WVS4 (Pmmn), sheet, 2 layers by MACE-MPA-0 (machine-learned potential) (remark: doubtful: it includes the strain energy of another functional's geometry) -> cleavage energy -0.26 J/m^2
PbVWO6 (P4mm, tetragonal) by r2SCAN meta-GGA -> net magnetization 0.00 μ_B/atom
Ho(IO3)3 (R-3, rhombohedral) by r2SCAN, of the electrons alone, at long wavelengths -> optical birefringence 0.099, refractive index (RI) 1.904
InZr2NS2 (R-3m, rhombohedral) by r2SCAN+rVV10 -> solar-weighted absorptance of a planar surface 42 %, plasmonic figure of merit −ε′/ε″ at 633 nm 0.00, reflectivity R(λ = 633 nm) 61 %, visible light transmittance of a film 10 nm thick 42 %, polarization-dependent reflectance difference (633 nm) 26 points
ScMgH4 (P4/mmm, tetragonal) by r2SCAN meta-GGA -> theoretical density 2.29 g cm⁻³, energy relative to the most stable decomposition products 55 meV atom⁻¹, cohesive energy Ec 2.97 eV atom⁻¹, D(EF) 0.19 per eV per atom
Mg3Cd3SeTe5 (P3m1) by HSE06@PBE -> computed minimum direct band gap 1.845 eV
ordered CaHf0.5Zr0.5O3 (P21/c, monoclinic) by r2SCAN meta-GGA -> V/N 12.8 A^3/atom
Cs3CuPdS4 (Cmcm, orthorhombic) by r2SCAN meta-GGA -> enthalpy of formation -0.92 eV atom⁻¹
InOF (Pmn21) by r2SCAN+rVV10 with independent particles and HSE06's gap, where absorption reaches 1 per μm (remark: by direct transitions alone, 0.14 eV above the indirect gap) -> threshold energy hν for an absorption coefficient of 1 per micron 3.11 eV
Ge2SiO6 (P312) by r2SCAN+rVV10 -> theoretical density 5.78 g cm⁻³, energy relative to the most stable decomposition products 145 meV atom⁻¹, cohesive energy Ec 5.48 eV atom⁻¹
EuNiSi3 (I4mm, tetragonal) by DFT (PBE) -> V/N 16.5 A^3/atom
GeBi2Te4, sheet, two layers, parallel, Te over Te by DFT-LDA -> bilayer binding energy 0.111 J/m^2
wolframite-type MnReO4 (P2/c) by r2SCAN meta-GGA -> net magnetization 0.67 μ_B/atom
ordered Ge0.75Si0.25O2 (Cmmm, orthorhombic) by r2SCAN meta-GGA -> net magnetization 0.00 μ_B/atom
MnFeScO4 (P-4m2, tetragonal), double counting: following, kelvin: 600 by PBEsol+DMFT at 600 K -> percentage of magnetic-ion-derived states at the poorer edge of the DMFT gap Eg, reported as 0 if Eg is zero or set by a wide band 5 %
ZnO, -2.25% biaxial strain in the (0001) plane, other dimensions held by DFT-LDA -> computed Eg 0.85 eV; vs lab value: unstrained ZnO (P63mc): band gap = 3.25 eV (direct)